In3GaAlN5 (Cm) by HSE06 -> formation enthalpy -0.31 eV per atom
FrAmSe2O8 (P-1) by r2SCAN -> formation enthalpy -1.53 eV per atom
Y4CaSi3O13 (P6_3) by r2SCAN -> formation enthalpy -3.58 eV per atom
ZnCd2MgS4 (P-42m) by LDA -> formation enthalpy -0.94 eV per atom
GaAl3Zn2Te8 (C2) by PBEsol -> formation enthalpy -0.39 eV per atom
AgPt (P-3m1) by PBEsol -> formation enthalpy 0.01 eV per atom
alpha-Mo3Bi2O12 by BEEF-vdW (remark: it relaxed far from the starting structure) -> formation enthalpy -1.81 eV per atom
AgGeP (R3m) by LDA -> formation enthalpy 0.25 eV per atom
Rb3Sn4Br12 (Im-3) by r²SCAN+rVV10 -> formation enthalpy -1.17 eV per atom
LiTlUTe3 (Cmcm) by r²SCAN+rVV10 -> formation enthalpy -0.87 eV per atom
Al3Ni7 (C2/m) by WC (remark: doubtful: it includes the strain energy of another functional's geometry) -> formation enthalpy -0.50 eV per atom
Co4WMoTi6 (I4/mmm) by r2SCAN -> formation enthalpy -0.20 eV per atom
Rb3SbS4 (Pnma) by r²SCAN+rVV10 -> formation enthalpy -1.09 eV per atom
Ti2Zn3N4 (R3m) by r2SCAN -> formation enthalpy -0.75 eV per atom
In3As2Sb (P-3m1) by r2SCAN -> formation enthalpy -0.12 eV per atom
Sn3CuLa3 (C2/m) by r2SCAN -> formation enthalpy -0.78 eV per atom